First-principles data

Q: What does DFT-PBEsol give for SrPdAu4 intermetallic (No. 216)?
A: The lowest ω_opt(Γ) (< 0 if imaginary) is 35.87 1/cm.

Q: What does DFT-PBEsol give for CaMgPd2Si2 (calcium magnesium palladium silicide) (No. 164)?
A: The lowest ω_opt(Γ) (< 0 if imaginary) is 86.36 1/cm, the phonon resistivity ρph perpendicular to c at T = 300 K is 12.82 uOhm cm, the phonon-limited resistivity along the c axis at 300 K is 75.88 uOhm cm, the dimensionless electron–phonon coupling λel-ph is 0.565 and the electron MFP at 300 K is 7.234 nm.

Q: What does DFT-r2SCAN give for CrN (chromium nitride) (No. 189)?
A: The lowest ω_opt(Γ) (< 0 if imaginary) is 119.8 1/cm.

Q: What does DFT (LDA) give for V2Sn intermetallic (No. 139) (at 3 gigapascals)?
A: The lowest ω_opt(Γ) (< 0 if imaginary) is 184.2 1/cm.

Task: estimate the DFT-r2SCAN result for Mo2AlC (molybdenum aluminum carbide) (No. 166).
Answer: lowest ω_opt(Γ) (< 0 if imaginary) 141.3 1/cm

Q: What does DFT-r2SCAN give for NaPt2S3 (sodium platinum sulfide) (No. 166) (at the lattice parameters of NaPt2Se3)?
A: The lowest ω_opt(Γ) (< 0 if imaginary) is 34.79 1/cm.

Task: estimate the DFT-PBEsol result for Sc6Cu2ZnAg3 (I4mm).
Answer: lowest ω_opt(Γ) (< 0 if imaginary) 27.43 1/cm

Q: What does DFT-PBEsol give for Cu3PS4 (Pmn21) (+1.6% biaxial strain in the (001) plane)?
A: The lowest ω_opt(Γ) (< 0 if imaginary) is 66.66 1/cm.